With r2SCAN, we obtain for monoclinic Fe2 Mg2 Se5 [#12] a density of 4.77 g/cm³, an energy above competing phases of 82 meV/atom and a cohesive energy of 3.61 eV/atom.
Calculations on triclinic F6 Fe1 Tc1 [#2] with r2SCAN+U yield a volume of 13.1 Å³/atom.